We ran hybrid DFT (HSE06) on a (110) slab of CaPd₅Sc₄ (about 9 Å thick (on the ordered crystal's own axes), with Ba for the outermost Ca) and found that its N(E) within ~0.2 eV of EF is 0.515 states/eV per atom.
We ran MACE-MPA-0 (machine-learned potential) on As₂CoLaRu (space group I4̄m2) and found that its G_Hill is 34.49 GPa, its Young's modulus E in the Hill approximation is 91.88 GPa, its c11 is 179.5 GPa, its c12 is 76.19 GPa, its c13 is 79.62 GPa and its c33 is 81.17 GPa.
When Np(SO4)2 (space group C2/m) is calculated with DFT (r2SCAN), the electron band mass is 11.00 m_0.
We ran DFT (r2SCAN) on FrAlF4·2H2O (space group C2/c) and found that its effective electron mass at 9° to the ab-plane normal is 0.44 m_0, its electron effective mass me* at 9° from a is 0.46 m_0 and its electron effective mass along [010] is 0.50 m_0.
We ran PET-OMat-S (machine-learned potential) on Mg₃Rh₂RuSn₃ (space group P6̄2m) and found that its G_Hill is 41.55 GPa, its Young's modulus E in the Hill approximation is 109.6 GPa, its c11 is 174.7 GPa, its c12 is 102.2 GPa, its c13 is 66.58 GPa and its c33 is 119.7 GPa.
We ran r2SCAN+U on Mo₂O₄Zn (space group P1) and found that its ΔHf is -1.8 eV/atom.
We ran DFT (r2SCAN) on FeNi2RhN (space group P4/mmm) and found that its computed VBM–CBM gap is 0.0 eV.
We ran r2SCAN+U on Al₂MnO₆Ti (space group R3) (at 600 K) and found that its κL along a is 5.0 W/(m·K), its κL along b is 5.0 W/(m·K) and its phonon thermal conductivity parallel to c is 4.7 W/(m·K).
When Nb₂O₅(100) covered by CuZn(110) is calculated with r2SCAN+rVV10, the equilibrium interfacial distance d0 is 2.15 Å.
We ran r2SCAN with HSE06 band edges on oxygen on the phosphorus site (OP) in BO₃PSr₃ (space group P6₃/mmc) and found that its zero-phonon line (ZPL) for hole capture at q = 0 is 1.70 eV, its relaxation energy for hole capture in charge state 0 is 0.74 eV, its average phonon energy for hole capture in charge state 0 is 36 meV, its lower bound on the Huang–Rhys factor S for hole capture in charge state 0 is 20.7, its classical energy barrier for hole capture by multiphonon emission at charge 0 is 0.31 eV and its emission peak energy for radiative hole capture in charge state 0 is 0.96 eV.
When Hf₂InPd₂Sb (space group I4̄2d) is calculated with DFT (r2SCAN), the electron band mass is 0.55 m_0.
We ran DFT (r2SCAN) on AgGaMgPd (space group F4̄3m) and found that its small-sphere absorption in water over the 400–700 nm range is 31 μm²/μm³ and its small-sphere absorption in water over the 700–1350 nm range is 1.0 μm²/μm³.
We ran DD-RSH-CAM with spin-orbit coupling on Al2Se3 (space group Cc) and found that its computed DD-RSH-CAM direct–fundamental gap difference Eg,dir − Eg is 0.00 eV.
When CaFe₇MnO₂₄Sr₇ (space group R3m) is calculated with r2SCAN+U, the total magnetic moment per atom is 0.8 Bohr magnetons per atom.
When Ge₃LaZr (space group P6₃/mmc) is calculated with DFT (r2SCAN), the number of electrons in occupied 5d states per La atom is 2.0, the occupied La 5d band centre relative to EF is -2.92 eV, the number of electrons in occupied 4f states per La atom is 0.2, the occupied La 4f band centre relative to EF is -1.47 eV, the number of electrons in occupied 4d states per Zr atom is 3.2 and the occupied Zr 4d band centre relative to EF is -2.17 eV.
When Sr2PtAgIn4 (space group Amm2) is calculated with DFT (r2SCAN), the ε″ (interband, 0.5 eV) is 44, the ε″ (interband, 0.75 eV) is 41, the ε″ (interband, 1 eV) is 34, the ε″ (interband, 1.25 eV) is 27, the ε″ (interband, 1.5 eV) is 19 and the ε″ (interband, 2 eV) is 19.